DFT results

1. MgCd₂ZnTe₄ (space group Pmm2): r²SCAN ΔHf -0.68 eV/atom
2. Al4C2SeS (space group I-4), holes: r2SCAN with spin–orbit coupling Seebeck coefficient S at T = 900 K and doping concentration 1e+18 cm⁻³ 784 μV K⁻¹, Seebeck coefficient S at T = 900 K and doping concentration 1e+19 cm⁻³ 586 μV K⁻¹, Seebeck coefficient S at T = 900 K and doping concentration 1e+20 cm⁻³ 390 μV K⁻¹, Seebeck coefficient S at T = 900 K and doping concentration 1e+21 cm⁻³ 203 μV K⁻¹
3. amorphous 32.3Ga₂O₃·25.2In₂O₃·42.5ZnO: r2SCAN+rVV10 (remark: a learned potential made the glass) k_min(300 K) in the Cahill-Pohl model 0.91 W/(m·K), Cahill minimum lattice thermal conductivity κ_min at high temperature 1.0 W/(m·K), longitudinal acoustic velocity 4.86 km s⁻¹, S-wave velocity 2.49 km s⁻¹
4. C₁₅H₁₀N₄O₂ (space group P1̄): r2SCAN with spin–orbit coupling band gap Eg including spin-orbit coupling (r2SCAN) 2.97 eV
5. Li₂HgPbTe₄ (space group I4̄2m): GGA-PBEsol average volume per atom 32.6 Å³ per atom
6. Zn₂Sn₃O₈ (space group C2/m): r2SCAN with spin–orbit coupling valence-band spin-splitting energy 0.00 meV, linear spin-splitting coefficient for holes 0.00 eV Å, spin-splitting energy ΔE (CB) 0.00 meV, coefficient α of the linear-in-k spin splitting in the conduction band 0.00 eV Å
7. Ta₄AlGeC₂ (space group P6̄m2): r²SCAN (remark: metallic, and in good metals electrons carry most of the heat) ratio of bulk to shear moduli (K/G) 1.96, P-wave velocity VP 5.35 km s⁻¹, speed of sound (transverse waves) 2.95 km s⁻¹, average sound speed v_avg 3.29 km s⁻¹, θ_Debye 404 K, glass limit of κ_lat 1.1 W/(m·K)
8. Cu₂MgSbSe₄ (space group I4̄2m), 121Sb Mössbauer effect: r2SCAN+rVV10 chemical isomer shift of antimony with respect to InSb -5.38 mm/s, quadrupole coupling eQV_zz at the Sb site -1.11 mm/s, principal component of the electric field gradient at the antimony site 2.53 ×10²¹ V/m², EFG asymmetry parameter η at the Sb site 0.00
9. MgHg4S5 (space group I-4m2), (001) surface, ending in half a plane of Hg over S, Hg, S, Hg, S and Hg, from the bulk band edges: r2SCAN+rVV10 surface IP 5.66 eV
10. β-AlIn₀.₅Ga₀.₅O₃/β-Al₁.₅In₀.₅O₃ heterojunction on β-AlIn₀.₅Ga₀.₅O₃(010): a dielectric-dependent hybrid with spin–orbit coupling (remark: this method failed a lab check: barrier for holes) VBM of the first layer relative to the second layer 0.160 eV
11. Ca₂Ni₄AlGe₃ (space group P4̄m2): r²SCAN Ca 3d partial density of states at the Fermi level per eV per Ca atom 0.42, Ni 3d partial density of states at the Fermi level per eV per Ni atom 0.67, Al 3p partial density of states at the Fermi level per eV per Al atom 0.46, Ge 4s partial density of states at the Fermi level per eV per Ge atom 0.042, Ge 4p partial density of states at the Fermi level per eV per Ge atom 0.50
12. MgGa2TeSe3 (space group P1): r2SCAN+rVV10 distance to the convex hull 23 meV/atom, crystal binding energy relative to isolated atoms 3.47 eV/atom, density 4.67 g/cm^3, formation energy with SOC -0.823 eV/atom